{"compound": "Mo3ZrMgO12", "space_group": "Pna21", "method": "r2SCAN", "electric field gradient Vzz at Mg [×10²¹ V/m²]": 0.147, "electric field gradient asymmetry η at the magnesium nucleus": 0.79, "abs(CQ) for Mg [MHz]": 0.708, "highest Mg NQR frequency [MHz]": 0.194, "electric field gradient Vzz at Zr [×10²¹ V/m²]": 1.48, "electric field gradient asymmetry η at the zirconium nucleus": 0.43}
{"compound": "BiCuBaAs", "space_group": "P4/nmm", "method": "r2SCAN+rVV10", "electric field gradient Vzz at As [×10²¹ V/m²]": 3.24, "electric field gradient asymmetry η at the arsenic nucleus": 0.00, "abs(CQ) for As [MHz]": 24.4, "highest As NQR frequency [MHz]": 12.2}
{"compound": "AgYAs2", "space_group": "I4/mmm", "method": "r2SCAN", "electric field gradient Vzz at Y [×10²¹ V/m²]": 4.07, "electric field gradient asymmetry η at the yttrium nucleus": 0.00, "electric field gradient Vzz at Ag [×10²¹ V/m²]": 0.49, "electric field gradient asymmetry η at the silver nucleus": 0.00}
{"compound": "Zn2CuY3", "space_group": "Cmmm", "method": "r2SCAN", "electric field gradient Vzz at Cu [×10²¹ V/m²]": -0.65, "electric field gradient asymmetry η at the copper nucleus": 0.01, "abs(CQ) for Cu [MHz]": 3.48, "highest Cu NQR frequency [MHz]": 1.74, "electric field gradient Vzz at Zn [×10²¹ V/m²]": 0.12, "electric field gradient asymmetry η at the zinc nucleus": 0.95}
{"compound": "Cr2PdAg2O6", "space_group": "C2/m", "method": "r2SCAN+U", "electric field gradient Vzz at Ag [×10²¹ V/m²]": -18.2, "electric field gradient asymmetry η at the silver nucleus": 0.03, "electric field gradient Vzz at Cr [×10²¹ V/m²]": 2.12, "electric field gradient asymmetry η at the chromium nucleus": 0.47, "abs(CQ) for Cr [MHz]": 7.68, "highest Cr NQR frequency [MHz]": 3.98}
{"compound": "C16H11F3O", "space_group": "P-1", "method": "r2SCAN+rVV10", "electric field gradient Vzz at O [×10²¹ V/m²]": -17.4, "electric field gradient asymmetry η at the oxygen nucleus": 0.15, "abs(CQ) for O [MHz]": 10.8, "highest O NQR frequency [MHz]": 3.22}
{"compound": "NiAg6Cl12", "space_group": "R-3", "method": "r2SCAN+U+rVV10", "electric field gradient Vzz at Ag [×10²¹ V/m²]": -5.09, "electric field gradient asymmetry η at the silver nucleus": 0.29, "electric field gradient Vzz at Ni [×10²¹ V/m²]": 0.20, "electric field gradient asymmetry η at the nickel nucleus": 0.00, "abs(CQ) for Ni [MHz]": 0.792, "highest Ni NQR frequency [MHz]": 0.396}
{"compound": "AlPd2Y", "space_group": "R-3m", "method": "r2SCAN", "electric field gradient Vzz at Al [×10²¹ V/m²]": 3.64, "electric field gradient asymmetry η at the aluminum nucleus": 0.00, "abs(CQ) for Al [MHz]": 12.9, "highest Al NQR frequency [MHz]": 3.87}
{"compound": "MgV2O2F6", "space_group": "P1", "method": "r2SCAN+U", "electric field gradient Vzz at Mg [×10²¹ V/m²]": -1.09, "electric field gradient asymmetry η at the magnesium nucleus": 0.90, "abs(CQ) for Mg [MHz]": 5.23, "highest Mg NQR frequency [MHz]": 1.41}
{"compound": "UPd2Cs2Te4", "space_group": "C2/m", "method": "r2SCAN+rVV10", "electric field gradient Vzz at Cs [×10²¹ V/m²]": -7.98, "electric field gradient asymmetry η at the cesium nucleus": 0.09, "abs(CQ) for Cs [MHz]": 0.662, "highest Cs NQR frequency [MHz]": 0.142, "electric field gradient Vzz at Pd [×10²¹ V/m²]": 6.24, "electric field gradient asymmetry η at the palladium nucleus": 0.87}
{"compound": "BaCu4TiO17P4", "space_group": "P4212", "method": "r2SCAN+U", "electric field gradient Vzz at P [×10²¹ V/m²]": 1.92, "electric field gradient asymmetry η at the phosphorus nucleus": 0.38}
{"compound": "Cs6IBr5", "space_group": "C2/m", "method": "r2SCAN+rVV10", "electric field gradient Vzz at I [×10²¹ V/m²]": -0.53, "electric field gradient asymmetry η at the iodine nucleus": 0.02, "abs(CQ) for I [MHz]": 8.81, "highest I NQR frequency [MHz]": 2.64}
{"compound": "GaIn2F5", "space_group": "I4mm", "method": "r2SCAN+rVV10", "electric field gradient Vzz at In [×10²¹ V/m²]": -3.34, "electric field gradient asymmetry η at the indium nucleus": 0.32, "abs(CQ) for In [MHz]": 62.3, "highest In NQR frequency [MHz]": 10.3, "electric field gradient Vzz at Ga [×10²¹ V/m²]": 1.50, "electric field gradient asymmetry η at the gallium nucleus": 0.00}
{"compound": "Ir3WTi4", "space_group": "P4/mmm", "method": "r2SCAN", "electric field gradient Vzz at W [×10²¹ V/m²]": 25.8, "electric field gradient asymmetry η at the tungsten nucleus": 0.00}
{"compound": "AlPtU", "space_group": "P-62m", "method": "r2SCAN", "electric field gradient Vzz at Al [×10²¹ V/m²]": -1.16, "abs(CQ) for Al [MHz]": 4.11, "highest Al NQR frequency [MHz]": 1.23}
{"compound": "La3IrPt2Ga3", "space_group": "P-62m", "method": "r2SCAN", "electric field gradient Vzz at La [×10²¹ V/m²]": 10.3, "electric field gradient asymmetry η at the lanthanum nucleus": 0.60, "abs(CQ) for La [MHz]": 51.2, "highest La NQR frequency [MHz]": 10.5, "electric field gradient Vzz at Ga [×10²¹ V/m²]": -7.78, "electric field gradient asymmetry η at the gallium nucleus": 0.61}
{"compound": "ZrP2S6", "space_group": "P42/m", "method": "r2SCAN", "electric field gradient Vzz at Zr [×10²¹ V/m²]": 7.23, "electric field gradient asymmetry η at the zirconium nucleus": 0.00, "abs(CQ) for Zr [MHz]": 30.8, "highest Zr NQR frequency [MHz]": 9.23, "electric field gradient Vzz at P [×10²¹ V/m²]": 1.22, "electric field gradient asymmetry η at the phosphorus nucleus": 0.20}
{"compound": "RbTlCO3", "space_group": "C2/m", "method": "r2SCAN", "electric field gradient Vzz at C [×10²¹ V/m²]": 2.96, "electric field gradient asymmetry η at the carbon nucleus": 0.26}
{"compound": "Pd2ThEu", "space_group": "P21/m", "method": "r2SCAN", "electric field gradient Vzz at Eu [×10²¹ V/m²]": 2.88, "electric field gradient asymmetry η at the europium nucleus": 0.55, "abs(CQ) for Eu [MHz]": 62.8, "highest Eu NQR frequency [MHz]": 17.9, "electric field gradient Vzz at Th [×10²¹ V/m²]": -10.0, "electric field gradient asymmetry η at the thorium nucleus": 0.61}
{"compound": "Bi2InPd5", "space_group": "I4/mmm", "method": "r2SCAN", "electric field gradient Vzz at In [×10²¹ V/m²]": 7.43, "electric field gradient asymmetry η at the indium nucleus": 0.00, "abs(CQ) for In [MHz]": 139, "highest In NQR frequency [MHz]": 23.1, "electric field gradient Vzz at Bi [×10²¹ V/m²]": -11.3, "electric field gradient asymmetry η at the bismuth nucleus": 0.00}
{"compound": "SnRhLu", "space_group": "P-62m", "method": "r2SCAN", "electric field gradient Vzz at Lu [×10²¹ V/m²]": 8.07, "electric field gradient asymmetry η at the lutetium nucleus": 0.21, "abs(CQ) for Lu [MHz]": 681, "highest Lu NQR frequency [MHz]": 145, "electric field gradient Vzz at Sn [×10²¹ V/m²]": 9.83, "electric field gradient asymmetry η at the tin nucleus": 0.97}
{"compound": "Fe2BaAsP", "space_group": "I4mm", "method": "r2SCAN", "electric field gradient Vzz at Ba [×10²¹ V/m²]": -7.07, "electric field gradient asymmetry η at the barium nucleus": 0.21, "abs(CQ) for Ba [MHz]": 40.3, "highest Ba NQR frequency [MHz]": 20.3, "electric field gradient Vzz at Fe [×10²¹ V/m²]": -2.65, "electric field gradient asymmetry η at the iron nucleus": 0.91}
{"compound": "Pt3Ba", "space_group": "R-3m", "method": "r2SCAN", "electric field gradient Vzz at Ba [×10²¹ V/m²]": -15.5, "electric field gradient asymmetry η at the barium nucleus": 0.00, "abs(CQ) for Ba [MHz]": 88.2, "highest Ba NQR frequency [MHz]": 44.1}
{"compound": "Ru6Ti5As", "space_group": "Immm", "method": "r2SCAN", "electric field gradient Vzz at As [×10²¹ V/m²]": 1.60, "electric field gradient asymmetry η at the arsenic nucleus": 0.47, "abs(CQ) for As [MHz]": 12.1, "highest As NQR frequency [MHz]": 6.25}
{"compound": "CoMg2La2", "space_group": "P4/mmm", "method": "r2SCAN", "electric field gradient Vzz at La [×10²¹ V/m²]": 13.5, "electric field gradient asymmetry η at the lanthanum nucleus": 0.86, "abs(CQ) for La [MHz]": 67.2, "highest La NQR frequency [MHz]": 13.3, "electric field gradient Vzz at Co [×10²¹ V/m²]": -12.1, "electric field gradient asymmetry η at the cobalt nucleus": 0.00}
{"compound": "CdTl2Rb2Br6", "space_group": "C2/m", "method": "r2SCAN+rVV10", "electric field gradient Vzz at Rb [×10²¹ V/m²]": 2.47, "electric field gradient asymmetry η at the rubidium nucleus": 0.91, "abs(CQ) for Rb [MHz]": 7.98, "highest Rb NQR frequency [MHz]": 4.51, "electric field gradient Vzz at Tl [×10²¹ V/m²]": 4.73, "electric field gradient asymmetry η at the thallium nucleus": 0.48}
{"compound": "Pt5SrGe2", "space_group": "Immm", "method": "r2SCAN", "electric field gradient Vzz at Sr [×10²¹ V/m²]": 3.90, "electric field gradient asymmetry η at the strontium nucleus": 0.14, "abs(CQ) for Sr [MHz]": 28.8, "highest Sr NQR frequency [MHz]": 4.79, "electric field gradient Vzz at Ge [×10²¹ V/m²]": 9.79}
{"compound": "C8H9BrOS", "space_group": "P-1", "method": "r2SCAN+rVV10", "electric field gradient Vzz at O [×10²¹ V/m²]": -19.6, "electric field gradient asymmetry η at the oxygen nucleus": 0.70, "abs(CQ) for O [MHz]": 12.1, "highest O NQR frequency [MHz]": 3.38, "electric field gradient Vzz at S [×10²¹ V/m²]": -26.8, "electric field gradient asymmetry η at the sulfur nucleus": 0.67}
{"compound": "CuRh2Sr2", "space_group": "Immm", "method": "r2SCAN", "electric field gradient Vzz at Sr [×10²¹ V/m²]": -6.51, "electric field gradient asymmetry η at the strontium nucleus": 0.70, "abs(CQ) for Sr [MHz]": 48.0, "highest Sr NQR frequency [MHz]": 7.68, "electric field gradient Vzz at Rh [×10²¹ V/m²]": 2.42, "electric field gradient asymmetry η at the rhodium nucleus": 0.77}
{"compound": "UPa3Na3N8", "space_group": "R-3m", "method": "r2SCAN", "electric field gradient Vzz at Na [×10²¹ V/m²]": -0.66, "electric field gradient asymmetry η at the sodium nucleus": 0.25, "abs(CQ) for Na [MHz]": 1.67, "highest Na NQR frequency [MHz]": 0.844, "electric field gradient Vzz at Pa [×10²¹ V/m²]": 86.4, "electric field gradient asymmetry η at the protactinium nucleus": 0.14}
{"compound": "LaY2Pd9", "space_group": "P4/mmm", "method": "r2SCAN", "electric field gradient Vzz at La [×10²¹ V/m²]": -1.57, "electric field gradient asymmetry η at the lanthanum nucleus": 0.00, "abs(CQ) for La [MHz]": 7.83, "highest La NQR frequency [MHz]": 1.68, "electric field gradient Vzz at Y [×10²¹ V/m²]": 0.01}
{"compound": "Hf4ZnSnN2", "space_group": "P-6m2", "method": "r2SCAN", "electric field gradient Vzz at Zn [×10²¹ V/m²]": -11.1, "electric field gradient asymmetry η at the zinc nucleus": 0.00, "abs(CQ) for Zn [MHz]": 32.8, "highest Zn NQR frequency [MHz]": 9.84, "electric field gradient Vzz at Sn [×10²¹ V/m²]": -23.8, "electric field gradient asymmetry η at the tin nucleus": 0.00}